Simulation summary

At the r²SCAN+rVV10 shifted to the HSE06 gap level, BiAgP2Se6 (R-3, No. 148) shows a refractive index extrapolated to infinite wavelength of 3.07, an ε_inf of 9.42, a refractive index n (λ = 589 nm) of 3.69, a double refraction at long wavelengths of 0.399, a Δn(589 nm) of 0.569 and an absorption threshold for vertical transitions at α = 1 μm⁻¹ of 2.23 eV.
According to r²SCAN shifted to the HSE06 gap, Pu2K2O7 (C2/c, No. 15) has a refractive index extrapolated to infinite wavelength of 2.21, an ε_inf of 4.87, a refractive index n (λ = 589 nm) of 2.92, a double refraction at long wavelengths of 0.198, a Δn(589 nm) of 0.631 and an absorption threshold for vertical transitions at α = 1 μm⁻¹ of 2.10 eV.
At the r²SCAN shifted to the HSE06 gap + spin-orbit coupling level, BiLiS2 (R-3m, No. 166) shows a refractive index extrapolated to infinite wavelength of 3.24, an ε_inf of 10.5, a refractive index n (λ = 589 nm) of 3.98, a double refraction at long wavelengths of 0.168, a Δn(589 nm) of 0.460 and an absorption threshold for vertical transitions at α = 1 μm⁻¹ of 1.40 eV.
According to r²SCAN+rVV10 shifted to the HSE06 gap, AlH5 (P2/m) has a refractive index extrapolated to infinite wavelength of 1.69, an ε_inf of 2.85, a refractive index n (λ = 589 nm) of 1.72, a double refraction at long wavelengths of 0.176, a Δn(589 nm) of 0.195 and an Abbe number V_d of 30.
At the r²SCAN shifted to the HSE06 gap level, RbRhP2O8 (C2/m, No. 12) shows a refractive index extrapolated to infinite wavelength of 2.82, an ε_inf of 7.94, a refractive index n (λ = 589 nm) of 0.79, a double refraction at long wavelengths of 0.829, a Δn(589 nm) of 0.637 and an absorption threshold for vertical transitions at α = 1 μm⁻¹ of 1.09 eV.
At the r²SCAN shifted to the HSE06 gap level, ZrMgNa2Se4 (P2/m, No. 10) shows a refractive index extrapolated to infinite wavelength of 2.59, an ε_inf of 6.72, a refractive index n (λ = 589 nm) of 2.79, a double refraction at long wavelengths of 0.280, a Δn(589 nm) of 0.416 and an absorption threshold for vertical transitions at α = 1 μm⁻¹ of 1.54 eV.
According to r²SCAN shifted to the HSE06 gap, PaCaF6 (Fm-3m, No. 225) has a refractive index extrapolated to infinite wavelength of 1.38, an ε_inf of 1.89, a refractive index n (λ = 589 nm) of 1.38, an Abbe number V_d of 69, an absorption threshold for vertical transitions at α = 1 μm⁻¹ of 5.46 eV and a calculated energy difference ΔE (absorption onset minus band gap) of 1.92 eV.
At the r²SCAN+rVV10 shifted to the HSE06 gap level, C12H18N4O6U (P-1, No. 2) shows a refractive index extrapolated to infinite wavelength of 1.68, an ε_inf of 2.83, a refractive index n (λ = 589 nm) of 1.71, a double refraction at long wavelengths of 0.149, a Δn(589 nm) of 0.159 and an Abbe number V_d of 35.
According to r²SCAN+rVV10 shifted to the HSE06 gap, C12H23PSe (P-1, No. 2) has a refractive index extrapolated to infinite wavelength of 1.74, an ε_inf of 3.02, a refractive index n (λ = 589 nm) of 1.76, a double refraction at long wavelengths of 0.097, a Δn(589 nm) of 0.108 and an Abbe number V_d of 42.
At the r²SCAN+rVV10 shifted to the HSE06 gap level, PdCsHCl6 (P-1, No. 2) shows a refractive index extrapolated to infinite wavelength of 2.15, an ε_inf of 4.62, a refractive index n (λ = 589 nm) of 2.47, a double refraction at long wavelengths of 0.191, a Δn(589 nm) of 0.409 and an absorption threshold for vertical transitions at α = 1 μm⁻¹ of 2.32 eV.
At the r²SCAN+rVV10 shifted to the HSE06 gap level, CdPoI (C2/m, No. 12) shows a refractive index extrapolated to infinite wavelength of 2.67, an ε_inf of 7.14, a refractive index n (λ = 589 nm) of 3.08, a double refraction at long wavelengths of 0.468, a Δn(589 nm) of 0.742 and an absorption threshold for vertical transitions at α = 1 μm⁻¹ of 1.50 eV.
At the r²SCAN+rVV10 shifted to the HSE06 gap level, BaSr2As2 (P-3m1) shows a refractive index extrapolated to infinite wavelength of 2.57, an ε_inf of 6.61, a refractive index n (λ = 589 nm) of 3.08, a double refraction at long wavelengths of 0.043, a Δn(589 nm) of 0.002 and an absorption threshold for vertical transitions at α = 1 μm⁻¹ of 2.16 eV.
At the r²SCAN+rVV10 shifted to the HSE06 gap level, CsTlY2S4 (P-6m2) shows a refractive index extrapolated to infinite wavelength of 2.36, an ε_inf of 5.58, a refractive index n (λ = 589 nm) of 2.49, a double refraction at long wavelengths of 0.018, a Δn(589 nm) of 0.023 and an Abbe number V_d of 13.
At the r²SCAN shifted to the HSE06 gap level, TiLa2BaN4 (Cmcm, No. 63) shows a refractive index extrapolated to infinite wavelength of 2.61, an ε_inf of 6.79, a refractive index n (λ = 589 nm) of 2.91, a double refraction at long wavelengths of 0.069, a Δn(589 nm) of 0.065 and an absorption threshold for vertical transitions at α = 1 μm⁻¹ of 2.17 eV.
According to r²SCAN+rVV10 shifted to the HSE06 gap, C8H10ClN3O (P-1, No. 2) has a refractive index extrapolated to infinite wavelength of 1.79, an ε_inf of 3.20, a refractive index n (λ = 589 nm) of 1.85, a double refraction at long wavelengths of 0.449, a Δn(589 nm) of 0.542 and an Abbe number V_d of 15.
According to r²SCAN+rVV10 shifted to the HSE06 gap, TiGeSe4 (Cmc21, No. 36) has a refractive index extrapolated to infinite wavelength of 3.25, an ε_inf of 10.6, a refractive index n (λ = 589 nm) of 3.61, a double refraction at long wavelengths of 0.405, a Δn(589 nm) of 0.334 and an absorption threshold for vertical transitions at α = 1 μm⁻¹ of 1.33 eV.
At the r²SCAN+rVV10 shifted to the HSE06 gap level, C13H19F2NO5 (P-1, No. 2) shows a refractive index extrapolated to infinite wavelength of 1.60, an ε_inf of 2.57, a refractive index n (λ = 589 nm) of 1.63, a double refraction at long wavelengths of 0.238, a Δn(589 nm) of 0.283 and an Abbe number V_d of 26.
At the r²SCAN+rVV10 shifted to the HSE06 gap level, UH2Br2 (C2/m, No. 12) shows a refractive index extrapolated to infinite wavelength of 2.29, an ε_inf of 5.26, a refractive index n (λ = 589 nm) of 2.43, a double refraction at long wavelengths of 0.180, a Δn(589 nm) of 0.288 and an absorption threshold for vertical transitions at α = 1 μm⁻¹ of 2.71 eV.
At the r²SCAN+rVV10 shifted to the HSE06 gap level, P (phosphorus) (P-3m1, No. 164) shows a refractive index extrapolated to infinite wavelength of 2.98, an ε_inf of 8.87, a refractive index n (λ = 589 nm) of 3.29, a double refraction at long wavelengths of 0.660, a Δn(589 nm) of 0.792 and an absorption threshold for vertical transitions at α = 1 μm⁻¹ of 2.46 eV. Experiment gives P (black phosphorus, Cmce) a size of the birefringence of 0.245 (at 520 nm). Experiment gives P (yellow, I-43m) a refractive index of 2.1442 (at 589 nm, 298 K).
At the r²SCAN+U shifted to the HSE06 gap level, huntite-type YFe3(BO3)4 (R32) shows a refractive index extrapolated to infinite wavelength of 1.92, an ε_inf of 3.68, a refractive index n (λ = 589 nm) of 1.97, a double refraction at long wavelengths of 0.077, a Δn(589 nm) of 0.085 and an Abbe number V_d of 23.
At the r²SCAN+rVV10 shifted to the HSE06 gap level, C2H12F5N6Sb (C2/m) shows a refractive index extrapolated to infinite wavelength of 1.55, an ε_inf of 2.39, a refractive index n (λ = 589 nm) of 1.56, a double refraction at long wavelengths of 0.100, a Δn(589 nm) of 0.106 and an Abbe number V_d of 44.
At the r²SCAN shifted to the HSE06 gap level, Ta2TeO8 (C2/m, No. 12) shows a refractive index extrapolated to infinite wavelength of 1.90, an ε_inf of 3.60, a refractive index n (λ = 589 nm) of 1.93, a double refraction at long wavelengths of 0.107, a Δn(589 nm) of 0.117 and an Abbe number V_d of 36.
At the r²SCAN+rVV10 shifted to the HSE06 gap level, ordered ZrBr1.5Cl1.5 (Pm, No. 6) shows a refractive index extrapolated to infinite wavelength of 2.87, an ε_inf of 8.21, a double refraction at long wavelengths of 2.174, a Δn(589 nm) of 1.252, an absorption threshold for vertical transitions at α = 1 μm⁻¹ of 1.22 eV and a calculated energy difference ΔE (absorption onset minus band gap) of 0.28 eV.
According to r²SCAN shifted to the HSE06 gap, Ca2Ge (Pnma) has a refractive index extrapolated to infinite wavelength of 3.59, an ε_inf of 12.9, a refractive index n (λ = 589 nm) of 4.69, a double refraction at long wavelengths of 0.126, a Δn(589 nm) of 0.972 and an absorption threshold for vertical transitions at α = 1 μm⁻¹ of 1.16 eV.
At the r²SCAN+U shifted to the HSE06 gap level, CoLiF4 (P21/c, No. 14) shows a refractive index extrapolated to infinite wavelength of 1.59, an ε_inf of 2.53, a refractive index n (λ = 589 nm) of 1.62, a double refraction at long wavelengths of 0.119, a Δn(589 nm) of 0.133 and an Abbe number V_d of 26.
At the r²SCAN shifted to the HSE06 gap level, α-rubidium azide shows a refractive index extrapolated to infinite wavelength of 1.71, an ε_inf of 2.94, a refractive index n (λ = 589 nm) of 1.75, a double refraction at long wavelengths of 0.370, a Δn(589 nm) of 0.408 and an Abbe number V_d of 28.
According to r²SCAN shifted to the HSE06 gap, BiYO4 (C2/c, No. 15) has a refractive index extrapolated to infinite wavelength of 2.22, an ε_inf of 4.94, a refractive index n (λ = 589 nm) of 2.38, a double refraction at long wavelengths of 0.111, a Δn(589 nm) of 0.118 and an absorption threshold for vertical transitions at α = 1 μm⁻¹ of 2.40 eV.
At the r²SCAN shifted to the HSE06 gap level, MgPd2F8 (C2/m) shows a refractive index extrapolated to infinite wavelength of 1.94, an ε_inf of 3.76, a refractive index n (λ = 589 nm) of 2.10, a double refraction at long wavelengths of 0.447, a Δn(589 nm) of 0.734 and an absorption threshold for vertical transitions at α = 1 μm⁻¹ of 3.22 eV.
At the r²SCAN+rVV10 shifted to the HSE06 gap level, NpPb2Cs2S6 (C2/m, No. 12) shows a refractive index extrapolated to infinite wavelength of 2.61, an ε_inf of 6.80, a refractive index n (λ = 589 nm) of 3.20, a double refraction at long wavelengths of 0.405, a Δn(589 nm) of 0.779 and an absorption threshold for vertical transitions at α = 1 μm⁻¹ of 1.64 eV.
According to r²SCAN+U shifted to the HSE06 gap, U3CoCs2O12 (R-3m, No. 166) has a refractive index extrapolated to infinite wavelength of 2.25, an ε_inf of 5.06, a refractive index n (λ = 589 nm) of 2.48, a double refraction at long wavelengths of 0.128, a Δn(589 nm) of 0.233 and an absorption threshold for vertical transitions at α = 1 μm⁻¹ of 2.34 eV.
At the r²SCAN shifted to the HSE06 gap level, TaLi2SbO6 (R3, No. 146) shows a refractive index extrapolated to infinite wavelength of 1.99, an ε_inf of 3.94, a refractive index n (λ = 589 nm) of 2.03, a double refraction at long wavelengths of 0.012, a Δn(589 nm) of 0.015 and an Abbe number V_d of 35.
At the r²SCAN shifted to the HSE06 gap level, CdTlK2F5 (Immm, No. 71) shows a refractive index extrapolated to infinite wavelength of 1.56, an ε_inf of 2.44, a refractive index n (λ = 589 nm) of 1.58, a double refraction at long wavelengths of 0.009, a Δn(589 nm) of 0.010 and an Abbe number V_d of 46.